Computed values

Y$_4$C$_3$ (I$\bar{4}$3d), temperature: 600, bands: hse06, carriers: holes, doping: 19
functional: AMSET without the carriers' screening of phonons (r²SCAN's bands fitted to HSE06's, with spin-orbit coupling)
p-type Seebeck coefficient S (10¹⁹ cm⁻³, 600 K, AMSET): 320 μV/K
maximum p-type power factor at 600 K from AMSET: 15.9 μW/(cm K²)
(S²σ)_max for hole doping along the highest-PF axis (AMSET, T = 600 K): 15.9 μW/(cm K²)
AMSET peak σS² along the most favorable axis divided by σS² along the least favorable axis at equal p-type doping and 600 K: 1.0
maximum p-type thermoelectric figure of merit at 600 K (assumed κ$_L$): 0.61